Calculated properties

[r2SCAN+U] o-YMnO3, at 300 K: κ_lat = 5.8 W m-1 K-1, κ_L (isotopically pure) = 5.8 W m-1 K-1, lattice thermal conductivity at a grain size of 100 nm = 4.3 W m-1 K-1, lattice thermal diffusivity α_L = 2.0 mm²/s, constant-volume heat capacity = 2.87 MJ/(m³ K), anharmonic phonon linewidth as a percentage of phonon frequency (weighted by heat capacity) = 1.9